{"compound": "ordered MgSe₀.₅S₀.₅", "space_group": "I4̄2d", "method": "DFT (r2SCAN)", "elastic constant C11 [GPa]": 68.8, "elastic constant C12 [GPa]": 47.5, "elastic constant C13 [GPa]": 47.5, "elastic constant C33 [GPa]": 68.6, "elastic constant C44 [GPa]": 29.0, "elastic constant C66 [GPa]": 28.7}